Simulation summary

[perturbation theory (r2SCAN)] Ag2MgSiSe3S in Cm: electronic relative permittivity εel provided to AMSET = 6.0
[perturbation theory (r2SCAN)] Ag2 S1 Se3 Si1 Zn1 in No. 8: electronic relative permittivity εel provided to AMSET = 6.8